DFT results

In2PdCa (space group Cmcm)
functional: r2SCAN
volume: 22.7 Å^3/atom